First-principles data

r2SCAN+rVV10 predicts that Te5Ti3 [P-1, No. 2] has a C44 of 29.3 GPa, a C55 of 35.1 GPa, a C66 of 38.2 GPa, a C14 of -3.8 GPa, a C15 of -3.6 GPa and a C16 of 5.8 GPa.
r2SCAN predicts that Ca2Ga4IrNi3 [P-4m2, No. 115] has a C11 of 148 GPa, a C12 of 66.9 GPa, a C13 of 96.7 GPa, a C33 of 131 GPa, a C44 of 40.8 GPa and a C66 of 39.4 GPa.